{"formula": "tetragonal Ba4YCuW2O12", "sg": "P4/mmm, No. 123", "xc": "DFT-r2SCAN", "volume of the conventional unit cell (Z = 1) [Å³]": 288.8}
{"formula": "trigonal lithium hexafluorostannate", "sg": "P-31m, No. 162", "xc": "DFT-r2SCAN", "volume of the conventional unit cell (9 atoms) [Å³]": 95.63, "volume per atom [Å³]": 10.63}
{"formula": "Ag2Al3", "sg": "P-3m1", "xc": "DFT-PBEsol", "volume of the conventional unit cell (5 atoms) [Å³]": 87.46}
{"formula": "Pt2AgH", "sg": "P-3m1", "xc": "r²SCAN+rVV10", "volume of the conventional unit cell (4 atoms) [Å³]": 49.52, "volume per atom [Å³]": 12.38}
{"formula": "monoclinic Sb2RuTiO6", "sg": "C2/m, No. 12", "xc": "MACE-MPA-0 (machine-learned potential)", "volume of the conventional unit cell [Å³]": 261.2, "number of formula units Z": 2, "volume per atom [Å³]": 13.06}
{"formula": "trigonal Si2O3I2", "sg": "P321, No. 150", "xc": "r²SCAN+rVV10", "volume of the conventional unit cell [Å³]": 189.4, "number of formula units Z": 1}
{"formula": "triclinic C8H11CdN9O10", "sg": "P-1, No. 2", "xc": "r²SCAN+rVV10", "volume of the conventional unit cell [Å³]": 704.3, "number of formula units Z": 2}
{"formula": "monoclinic Sc7Mg3Zr2Si8", "sg": "P2/m, No. 10", "xc": "DFT-r2SCAN", "volume of the conventional unit cell [Å³]": 373.4, "number of atoms in the cell": 20}